Simulation summary

According to DFT (r2SCAN), the Rh-Pd-Pt compound Rh4PdPt2 in R-3m, #166 has an energy above hull of 50 meV/atom, a cohesive energy of 5.29 eV/atom, a states at Fermi level of 1.46 per eV per atom, an unenhanced Sommerfeld coefficient of 24.08 mJ/(mol K²), a density of 15 g/cm³ and a formation energy with spin-orbit coupling of 0.020 eV/atom.
According to r2SCAN+rVV10, the Sr-Bi compound SrBi in P4/mmm, #123 has an energy above hull of 82 meV/atom, a cohesive energy of 3.18 eV/atom, a states at Fermi level of 0.50 per eV per atom, an unenhanced Sommerfeld coefficient of 2.36 mJ/(mol K²), a density of 7.23 g/cm³ and a formation energy with spin-orbit coupling of -0.942 eV/atom.
At the DFT (r2SCAN) level, the La-Mg-In compound LaMgIn3 in I-4m2, #119 shows an energy above hull of 36 meV/atom, a cohesive energy of 3.03 eV/atom, a states at Fermi level of 0.59 per eV per atom, an unenhanced Sommerfeld coefficient of 6.95 mJ/(mol K²) and a density of 6.30 g/cm³.
At the r2SCAN+rVV10 level, a-Ge0.19As0.17Se0.64 (remark: a learned potential made the glass) shows a vibrational entropy at 300 K of 4.88 k_B per atom and a zero-point energy of 27.9 meV/atom.
At the DFT (r2SCAN) level, Pt2AsTe in P-6m2, #187 shows an energy above hull of 232 meV/atom, a cohesive energy of 4.31 eV/atom, a states at Fermi level of 0.61 per eV per atom, an unenhanced Sommerfeld coefficient of 5.72 mJ/(mol K²), a density of 12.35 g/cm³ and a formation energy with spin-orbit coupling of -0.147 eV/atom.
According to PBEsol+DMFT, the (11-20) face of Co-Pd compound Co4Pd in R-3m, #166 (5.1 Å slab) has an electronic heat capacity coefficient γ of 149.60 mJ/(mol K²).
According to DFT (r2SCAN), FeTa4Se8 (iron tantalum selenide) in P63/mmc, #194 has an energy above hull of 0.0 meV/atom, a cohesive energy of 5.24 eV/atom, a states at Fermi level of 0.35 per eV per atom, an unenhanced Sommerfeld coefficient of 10.8 mJ/(mol K²), a density of 8.69 g/cm³ and a formation energy with spin-orbit coupling of -0.871 eV/atom.
At the PBEsol+DMFT level, the Ti-Co-Rh-Al compound Ti3Co3RhAl in C2221, #20 shows an electronic heat capacity coefficient γ of 37.128 mJ/(mol K²).
At the DFT (r2SCAN) level, the Y-Mg-Zr compound Y2Mg6Zr in P6/mmm, #191 shows an energy above hull of 81 meV/atom, a cohesive energy of 2.69 eV/atom, a states at Fermi level of 0.73 per eV per atom, an unenhanced Sommerfeld coefficient of 15.57 mJ/(mol K²) and a density of 3.08 g/cm³.
At the DFT (r2SCAN) level, Ta0.38Ni0.26W0.14B0.22 amorphous alloy (remark: a learned potential made the glass) shows a states at Fermi level of 0.60 per eV per atom and a bare Sommerfeld coefficient of 1.7 ×10⁻⁴ k_B/K per atom.
According to PBEsol+DMFT, VSnSe4 (vanadium tin selenide) in P2/m, #10 has an electronic heat capacity coefficient γ of 22.170 mJ/(mol K²).
According to harmonic phonons in HSE06 (with PBEsol+U's Born charges), iron(II) tungstate (FeWO4) in P-1, #2 (element: O) has a ratio of the lowest phonon gap's upper edge to its lower (1 if there is no gap) by HSE06 of 1.02, a zero-point energy by HSE06 of 70.8 meV per atom, a vibrational entropy at 298 K by HSE06 of 114.6 J/(mol K), a harmonic heat capacity at 298 K by HSE06 of 111.0 J/(mol K), a mean frequency of O's phonons by HSE06 of 475 cm⁻¹ and a mean force constant of O by HSE06 of 260 N/m. Experimentally, FeWO4 (P2/c) has a heat capacity of 114.6 J/(mol K) (298 K). Experimentally, FeWO4 (monoclinic, P2/c) has a standard entropy of 132 J/(mol K).